{"formula": "B2 CoTi", "xc": "EAM (force field)", "unit cell volume [Å³]": 28.36, "number of formula units Z": 1, "volume per atom [Å³]": 14.18}
{"formula": "A-type yttrium oxide", "sg": "P-3m1, trigonal", "xc": "r2SCAN", "unit cell volume (Z = 1) [Å³]": 67.71, "volume per atom [Å³]": 13.54}
{"formula": "CGeSiSn", "sg": "P-4m2, tetragonal", "xc": "PBE", "unit cell volume (8 atoms) [Å³]": 149.7, "volume per atom [Å³]": 18.71}
{"formula": "Cu6Pb", "sg": "R-3m, rhombohedral", "xc": "PET-MAD-S 1.6 (machine-learned potential)", "unit cell volume (hexagonal axes, Z = 3) [Å³]": 293.2}
{"formula": "NbP2TaTi4", "sg": "Amm2, orthorhombic", "xc": "rev-vdW-DF2", "unit cell volume [Å³]": 247.6, "number of formula units Z": 2}
{"formula": "cubic barium titanate", "xc": "PBEsol+U", "unit cell volume (Z = 1) [Å³]": 62.62, "volume per atom [Å³]": 12.52}
{"formula": "antiperovskite CNi3Zn", "xc": "PBE", "unit cell volume [Å³]": 53.74, "number of formula units Z": 1}
{"formula": "Gd2Ge2O7", "sg": "P1", "xc": "r2SCAN", "unit cell volume (66 atoms) [Å³]": 859.3}
{"formula": "NiO3Zr", "sg": "R-3, rhombohedral", "xc": "PBEsol", "unit cell volume (hexagonal axes) [Å³]": 332.9, "number of atoms in the cell": 30}
{"formula": "CaCuF4", "sg": "I41/a, tetragonal", "xc": "r2SCAN+U", "unit cell volume [Å³]": 306.5, "number of formula units Z": 4}
{"formula": "ordered Ba0.5Sr0.5ZnIn", "sg": "Cm, monoclinic", "xc": "BEEF-vdW", "unit cell volume (12 atoms) [Å³]": 356.9, "volume per atom [Å³]": 29.74}
{"formula": "Cd2Ga2O5", "sg": "R3m", "xc": "PET-OMat-S (machine-learned potential)", "unit cell volume (hexagonal axes, 27 atoms) [Å³]": 355.5}
{"formula": "PbV2O7", "sg": "P-31c", "xc": "r2SCAN", "unit cell volume [Å³]": 352.8, "number of formula units Z": 2}
{"formula": "BiPt50Sn", "sg": "R-3, rhombohedral", "xc": "r2SCAN", "unit cell volume (hexagonal axes) [Å³]": 2423, "number of atoms in the cell": 156}
{"formula": "Ba2Cu2LaO7Tl", "sg": "Pmm2, orthorhombic", "xc": "MACE-MPA-0 (machine-learned potential)", "unit cell volume [Å³]": 200.7, "number of atoms in the cell": 13}
{"formula": "L10 RhV", "xc": "BEEF-vdW", "unit cell volume (Z = 1) [Å³]": 27.59}